Q: What does HSE give for Pb2NiP2O8 (P2_1/c, #14)?
A: The maximum magnitude of the atomic-sphere moment μ(Ni) is 1.73 μB.

Task: estimate the GGA-PBEsol result for Pt6AuBi (Fm-3m).
Answer: D(E) averaged from about 0.2 eV below to about 0.2 eV above E_F 0.855 states/eV per atom, Hill shear modulus 41.91 GPa, polycrystalline Young's modulus (Hill) 118.3 GPa, C11 258.6 GPa, C12 207.2 GPa and C44 58.21 GPa

Task: estimate the r²SCAN result for Cs3RuF7 (P4/mbm).
Answer: mean Bader charge on cesium atoms 0.93 e, mean Bader charge on ruthenium atoms 2.19 e and mean Bader charge on fluorine atoms -0.71 e

Q: What does r2SCAN+rVV10 with HSE06 band edges give for the LaSeF(10-14)/BaHCl(101) heterojunction, lattice match 4?
A: The ΔE_v (film relative to the substrate) is 1.04 eV and the ΔE_c (film relative to the substrate) is -0.947 eV.

Task: estimate the r²SCAN result for Pd3MgB (Cc, #9).
Answer: DOS at the Fermi level 0.21 per eV per atom

Q: What does r²SCAN give for AlAgSeS (110) (Cc, #9) (S-terminated, with Al beneath, from the bulk band edges)?
A: The surface ionization potential is 6.23 eV.

Q: What does HSE give for a substitutional F impurity at the O site (FO) in amorphous Si36.36O45.45N18.18 (remark: this method failed its lab check in oxides; a learned potential made the glass; HSE06 spreads holes too much in silica; the carrier often lies away from the defect)?
A: The standard deviation of the (+1/0) trap level above E_V among sites is 0.50 eV and the standard deviation of the (+1/-1) trap level above E_V among sites is 0.45 eV.

Q: What does r²SCAN give for Ni21Y2B6 (Fm-3m, #225)?
A: The atomic volume is 10.2 Å3/atom.